First-principles data

Formula & Symmetry & System & Method & Result \\
\hline
Ba3Sb2O & Pbam, No. 55 & - & r2SCAN+rVV10 and r2SCAN & vibrational frequency with the highest IR intensity 256 cm⁻¹; integrated IR intensity (strongest peak) 678 km/mol; total infrared intensity 2409 km/mol; maximum polar LO phonon wavenumber 296 cm⁻¹ \\
BaMg2Si2 & I4/mmm, No. 139 & - & DFT (r2SCAN) & real part of the relative permittivity at 633 nm 16; Im(ε) at 633 nm 17 \\
InGa3N4 & P-43m, No. 215 & In monovacancy & r2SCAN with HSE06 band edges & free-to-bound emission linewidth at 300 K (hole capture in charge state -1) 0.37 eV \\
ThIr3Ga2 & P6/mmm, No. 191 & - & DFT (r2SCAN) & formation energy -0.79 eV/atom \\